First-principles data

Li2WN2 (P6_3/mmc), temperature: 300
functional: Boltzmann equation in PET-MAD, on a structure that the potential relaxed and DFT didn't
Tr(κ_L)/3 at 300 K (BTE, ML interatomic potential): 63.12 W m⁻¹ K⁻¹
largest eigenvalue of the κ_l tensor at 300 K (MLIP + BTE): 88.07 W m⁻¹ K⁻¹
LTC in the most thermally resistive direction at 300 K from the phonon Boltzmann equation with MLIP force constants: 13.21 W m⁻¹ K⁻¹
ratio of maximum to minimum directional lattice thermal conductivity at 300 K from the Boltzmann transport equation with a machine learning interatomic potential: 6.67
mean phonon thermal conductivity κ_ph at 300 K for isotopically pure material (Boltzmann transport, machine-learned force field): 66.71 W m⁻¹ K⁻¹
MLIP-BTE average phonon linewidth normalized by frequency at 300 K: 0.32 %

MgGeO3 (magnesium metagermanate) (C2/c), temperature: 300
functional: Boltzmann equation in PET-MAD, on a structure that the potential relaxed and DFT didn't
Tr(κ_L)/3 at 300 K (BTE, ML interatomic potential): 12.29 W m⁻¹ K⁻¹
largest eigenvalue of the κ_l tensor at 300 K (MLIP + BTE): 17.61 W m⁻¹ K⁻¹
LTC in the most thermally resistive direction at 300 K from the phonon Boltzmann equation with MLIP force constants: 9.22 W m⁻¹ K⁻¹
ratio of maximum to minimum directional lattice thermal conductivity at 300 K from the Boltzmann transport equation with a machine learning interatomic potential: 1.91
mean phonon thermal conductivity κ_ph at 300 K for isotopically pure material (Boltzmann transport, machine-learned force field): 12.63 W m⁻¹ K⁻¹
MLIP-BTE average phonon linewidth normalized by frequency at 300 K: 1.13 %